Calculated properties

AgLi₂PS₂Se₂ [Fmm2, no. 42] was studied in r²SCAN, where its mean distance from Se to its nearest neighbour equals 2.215 Å.